Calculated properties

formula; symmetry; theory; intraband plasma frequency [eV]; Fermi-surface rms average of vF [×10⁵ m/s]; ρ0λ product [×10⁻¹⁶ Ω m²]
rock-salt ZrC; Fm-3m, No. 225; r²SCAN; 3.26; 6.44; 32.2